Simulation summary

* α-SrCN2 in Pnma, electrons: r²SCAN + spin-orbit coupling peak relaxation-time-normalized power factor at 300 K 3.5 ×10¹⁰ W/(m K² s), peak relaxation-time-normalized power factor at 600 K 9.7 ×10¹⁰ W/(m K² s), peak relaxation-time-normalized power factor at 900 K 17 ×10¹⁰ W/(m K² s)
* hexagonal CaCuSb in P6₃/mmc, No. 194, n-type carriers: HSE06 + spin-orbit coupling peak relaxation-time-normalized power factor at 300 K 40 ×10¹⁰ W/(m K² s), peak relaxation-time-normalized power factor at 600 K 100 ×10¹⁰ W/(m K² s), peak relaxation-time-normalized power factor at 900 K 150 ×10¹⁰ W/(m K² s)
* rhombohedral BaO₈P₂Sr₂ in R3̄m, No. 166, n-type carriers: r²SCAN + spin-orbit coupling peak relaxation-time-normalized power factor at 300 K 15 ×10¹⁰ W/(m K² s), peak relaxation-time-normalized power factor at 600 K 34 ×10¹⁰ W/(m K² s), peak relaxation-time-normalized power factor at 900 K 53 ×10¹⁰ W/(m K² s)
* monoclinic NH₄LiPO₃F (ammonium lithium monofluorophosphate) in P2₁/c, No. 14, valence-band holes: HSE06 + spin-orbit coupling (remark: The holes are so heavy that they may hop rather than move in bands, which the calculation assumes) peak relaxation-time-normalized power factor at 300 K 4.6 ×10¹⁰ W/(m K² s), peak relaxation-time-normalized power factor at 600 K 5.4 ×10¹⁰ W/(m K² s), peak relaxation-time-normalized power factor at 900 K 5.2 ×10¹⁰ W/(m K² s)
* monoclinic Ag₂BaGeS₂Se₂ in C2, No. 5, n-type carriers: HSE06 + spin-orbit coupling max. power factor/τ (Seebeck magnitude ≥ 100 μV/K, T = 300 K) 4.6 ×10¹⁰ W/(m K² s), max. power factor/τ (Seebeck magnitude ≥ 100 μV/K, T = 600 K) 13 ×10¹⁰ W/(m K² s), max. power factor/τ (Seebeck magnitude ≥ 100 μV/K, T = 900 K) 26 ×10¹⁰ W/(m K² s)
* rhombohedral Cu₃S₃SeV in R3m, No. 160, valence-band holes: r²SCAN + spin-orbit coupling (remark: The undoped crystal's own electrons and holes change the coefficient by 10 μV/K or more up to 10¹⁸ per cm³ at 900 K, and the second set's often at heavier doping and lower temperature too. Those values hang on the gap, and on giving electrons and holes the same relaxation time. r2SCAN usually makes a gap too narrow. HSE06 gives these bands a gap of 1.88 eV) max. power factor/τ (Seebeck magnitude ≥ 100 μV/K, T = 300 K) 15 ×10¹⁰ W/(m K² s)
* cadmium silicon diphosphide chalcopyrite, valence-band holes: HSE06 + spin-orbit coupling max. power factor/τ (Seebeck magnitude ≥ 100 μV/K, T = 300 K) 28 ×10¹⁰ W/(m K² s)
* orthorhombic Al₂As₂Ga₂O₉ in Pbam, No. 55, valence-band holes: HSE06 + spin-orbit coupling peak relaxation-time-normalized power factor at 300 K 22 ×10¹⁰ W/(m K² s), peak relaxation-time-normalized power factor at 600 K 31 ×10¹⁰ W/(m K² s), peak relaxation-time-normalized power factor at 900 K 32 ×10¹⁰ W/(m K² s)
* hexagonal ordered Sr₀.₅Ca₀.₅P in P6̄2m, No. 189, valence-band holes: r²SCAN + spin-orbit coupling (remark: The undoped crystal's own electrons and holes change the coefficient by 10 μV/K or more up to 10¹⁹ per cm³ at 900 K, and the second set's often at heavier doping and lower temperature too. Those values hang on the gap, and on giving electrons and holes the same relaxation time. r2SCAN usually makes a gap too narrow. HSE06 gives these bands a gap of 1.11 eV) peak relaxation-time-normalized power factor at 300 K 6.1 ×10¹⁰ W/(m K² s), peak relaxation-time-normalized power factor at 600 K 16 ×10¹⁰ W/(m K² s), peak relaxation-time-normalized power factor at 900 K 26 ×10¹⁰ W/(m K² s)
* monoclinic O₆Pb₄Ti in Cc, No. 9, n-type carriers: HSE06 + spin-orbit coupling peak relaxation-time-normalized power factor at 300 K 8.4 ×10¹⁰ W/(m K² s), peak relaxation-time-normalized power factor at 600 K 15 ×10¹⁰ W/(m K² s)
* cubic F₃HgK in Pm3̄m, No. 221, n-type carriers: HSE06 + spin-orbit coupling peak relaxation-time-normalized power factor at 300 K 2.6 ×10¹⁰ W/(m K² s), peak relaxation-time-normalized power factor at 600 K 7.3 ×10¹⁰ W/(m K² s), peak relaxation-time-normalized power factor at 900 K 13 ×10¹⁰ W/(m K² s)
* orthorhombic BaTa₂O₆ (barium metatantalate) in Pbam, No. 55, n-type carriers: HSE06 + spin-orbit coupling max. power factor/τ (Seebeck magnitude ≥ 100 μV/K, T = 300 K) 7.8 ×10¹⁰ W/(m K² s)
* trigonal AgScSe₂ in P3̄m1, No. 164, valence-band holes: HSE06 + spin-orbit coupling max. power factor/τ (Seebeck magnitude ≥ 100 μV/K, T = 300 K) 2.3 ×10¹⁰ W/(m K² s)
* hexagonal BaLiP in P6₃/mmc, No. 194, n-type carriers: HSE06 + spin-orbit coupling peak relaxation-time-normalized power factor at 300 K 15 ×10¹⁰ W/(m K² s), peak relaxation-time-normalized power factor at 600 K 42 ×10¹⁰ W/(m K² s), peak relaxation-time-normalized power factor at 900 K 74 ×10¹⁰ W/(m K² s)
* hexagonal BaGe₃O₉Sn in P6̄c2, No. 188, n-type carriers: r²SCAN + spin-orbit coupling peak relaxation-time-normalized power factor at 300 K 2.6 ×10¹⁰ W/(m K² s), peak relaxation-time-normalized power factor at 600 K 7.0 ×10¹⁰ W/(m K² s), peak relaxation-time-normalized power factor at 900 K 13 ×10¹⁰ W/(m K² s)
* beta-Bi₂Rh, valence-band holes: r²SCAN + spin-orbit coupling (remark: The undoped crystal's own electrons and holes change the coefficient by 10 μV/K or more up to 10²¹ per cm³ at 300 K, up to 10²¹ at 600 K and up to 10²¹ at 900 K, and the second set's often at heavier doping and lower temperature too. Those values hang on the overlap, and on giving electrons and holes the same relaxation time. HSE06 gives these bands no gap) peak relaxation-time-normalized power factor at 300 K 2.5 ×10¹⁰ W/(m K² s), peak relaxation-time-normalized power factor at 600 K 5.3 ×10¹⁰ W/(m K² s), peak relaxation-time-normalized power factor at 900 K 5.5 ×10¹⁰ W/(m K² s)